DFT results

crystal & space group & theory & Si 3p PDOS per atom integrated over occupied states & occupied Si 3p band centre relative to E_F [eV] \\
\hline
ScMnFeSi2 & I-4m2 & r²SCAN & 3.2 & -3.71 \\